DFT results

PET-MAD-S 1.6 (machine-learned potential) predicts that TaMo [#65] has a cell volume of 67.06 Å³ and a number of atoms in the cell of 4. PBE0 gives HfSnO$_{4}$ [#26] a cell volume (Z = 2) of 165.6 Å³. r²SCAN+rVV10 gives YAgTeS [#4] a cell volume (8 atoms) of 202.3 Å³. r²SCAN+rVV10 predicts that ZnSnPo$_{2}$ [#156] has a cell volume of 134.3 Å³, a number of formula units Z of 1 and a volume per atom of 33.57 Å³. r²SCAN+D3(BJ) predicts that Li2CaBr4 [C2/m] has a cell volume of 387.0 Å³, a number of atoms in the cell of 14 and a volume per atom of 27.65 Å³. PBEsol gives MgCdSi$_{2}$As$_{4}$ [#39] a cell volume (32 atoms) of 760.4 Å³. PBEsol gives MgSnPb$_{3}$Se$_{5}$ [#8] a cell volume (20 atoms) of 529.9 Å³. r²SCAN+rVV10 gives Cs3CuCd2Cl9 [P-3m1] a cell volume of 400.1 Å³ and a number of formula units Z of 1.